formula & symmetry & functional & remark & result \\
\hline
monoclinic BaZrTi$_{2}$O$_{7}$ & C2 & r²SCAN-L & - & cell volume V (Z = 2) 336.9 Å³ \\
orthorhombic Sr$_{5}$Nb$_{5}$O$_{17}$ & Immm & r2SCAN meta-GGA & - & volume of the unit cell (Z = 2) 747.9 Å³ \\
orthorhombic Zr$_{2}$NiPt & Pmc2$_{1}$ & r2SCAN meta-GGA & - & volume of the conventional unit cell 143.7 Å³; number of formula units Z 2; volume per atom 17.96 Å³ \\
rhombohedral NiHfF$_{6}$ & R$\bar{3}$ & r²SCAN+U & - & volume of the conventional unit cell (hexagonal axes) 339.1 Å³; number of atoms in the cell 24 \\
ZnHfO3 & Pnma & GGA-PBEsol & - & volume of the conventional unit cell (Z = 4) 223.0 Å³ \\
tetragonal CsBaSF & P4/nmm & r2SCAN meta-GGA & - & volume of the conventional unit cell 246.2 Å³; number of atoms in the cell 8 \\
rhombohedral Sc$_{4}$PtNi$_{2}$Sn & R$\bar{3}$m & GGA-PBEsol & - & unit cell volume (hexagonal axes, Z = 3) 418.5 Å³ \\
orthorhombic Au$_{2}$CuPbTe$_{4}$ & Fmm2 & r²SCAN+rVV10 & - & cell volume V (32 atoms) 978.1 Å³ \\
monoclinic Sc$_{2}$InS & C2/m & GGA-PBEsol & - & unit-cell volume 161.7 Å³; number of atoms in the cell 8; volume per atom 20.21 Å³ \\
monoclinic MgZnGe$_{4}$O$_{10}$ & C2 & GGA-PBEsol & - & unit-cell volume 363.3 Å³; number of formula units Z 2 \\
rhombohedral InBP$_{2}$ & R3m & GGA-PBEsol & - & conventional cell volume (hexagonal axes, 12 atoms) 213.9 Å³ \\
orthorhombic Ni$_{2}$PdIn$_{3}$ & Cmmm & r2SCAN meta-GGA & - & volume of the conventional unit cell 218.5 Å³; number of atoms in the cell 12 \\
cubic AuAl & P2$_{1}$3 & r2SCAN meta-GGA & - & unit cell volume (Z = 4) 132.3 Å³; volume per atom 16.54 Å³ \\
rhombohedral Zr$_{3}$Nb$_{3}$Ir$_{2}$ & R32 & MACE-MPA-0 (machine-learned potential) & - & unit cell volume (hexagonal axes) 445.9 Å³; number of atoms in the cell 24 \\
tetragonal ScInN$_{2}$ & P4/mmm & SevenNet-0 (machine-learned potential) & - & cell volume V 49.20 Å³; number of formula units Z 1 \\
YSc3Pt2 & Pmc21 & r2SCAN meta-GGA & - & cell volume V 257.4 Å³; number of formula units Z 2; volume per atom 21.45 Å³ \\
monoclinic Li$_{2}$ZnGeO$_{4}$ & C2/m & rigid-ion Morse (force field) & - & volume of the unit cell (16 atoms) 140.3 Å³; volume per atom 8.766 Å³ \\
orthorhombic LaYPt$_{4}$Ni$_{6}$ & Immm & PET-OMat-S (machine-learned potential) & - & unit cell volume 383.1 Å³; number of atoms in the cell 24 \\
YAlCO & P63mc & SCAN & - & unit cell volume 106.5 Å³; number of formula units Z 2 \\
orthorhombic PbZn$_{3}$SSe$_{3}$ & Pmm2 & PET-OMat-S (machine-learned potential) & - & unit cell volume (8 atoms) 208.8 Å³ \\
RuI3Br & P21/m & r²SCAN+rVV10 & - & unit-cell volume 319.6 Å³; number of atoms in the cell 10; volume per atom 31.96 Å³ \\
NbAl & Cmme & optB86b-vdW & doubtful: it relaxed to a cell whose proportions differ from the given one's by over 8% & cell volume (8 atoms) 136.6 Å³ \\
tetragonal YPd$_{5}$Si & P4/mmm & GGA-PBEsol & - & conventional cell volume 111.6 Å³; number of formula units Z 1; volume per atom 15.95 Å³ \\
orthorhombic KTlCuCl$_{3}$ & Cmcm & r²SCAN+rVV10 & - & cell volume 603.8 Å³; number of formula units Z 4 \\
Mg3Sn & P63/mmc & PET-OMat-S (machine-learned potential) & - & volume of the conventional unit cell 181.4 Å³; number of atoms in the cell 8 \\
rhombohedral BaLaTe$_{2}$ & R$\bar{3}$m & HSE06 hybrid DFT & - & unit-cell volume (hexagonal axes) 453.5 Å³; number of formula units Z 3 \\
tetragonal Rb$_{2}$SrCdP$_{2}$ & P$\bar{4}$m2 & r²SCAN+D4+SOC & - & unit cell volume (Z = 1) 187.6 Å³; volume per atom 31.27 Å³ \\
cubic MnRh & Pm$\bar{3}$m & GGA-PBEsol & - & unit-cell volume (Z = 1) 26.92 Å³; volume per atom 13.46 Å³ \\
tetragonal Ag$_{2}$TlSe$_{2}$ & I4/mmm & GGA-PBEsol & - & unit cell volume (Z = 2) 229.7 Å³; volume per atom 22.97 Å³ \\
hexagonal Fe$_{4}$C & P6$_{1}$22 & r2SCAN meta-GGA & - & volume of the conventional unit cell (30 atoms) 318.6 Å³ \\
Cu3O2 & R-3m & r2SCAN meta-GGA & - & unit cell volume (hexagonal axes) 188.2 Å³; number of formula units Z 3; volume per atom 12.55 Å³ \\
RbCdP & P-6m2 & GGA-PBEsol & - & conventional cell volume (3 atoms) 88.34 Å³ \\